Computed values

BiAsO3 (space group No. 33), scheme: MBD-FI, parts: layers | HSE06 without dispersion (on r2SCAN+D4's structures) | exfoliation energy (HSE06, no vdW correction) -0.4 meV/Å²